Simulation summary

When As2 He1 O3 in Fd$\bar{3}$m is calculated with r2SCAN+rVV10, the energy spacing of the two uppermost valence bands is 0.00 eV.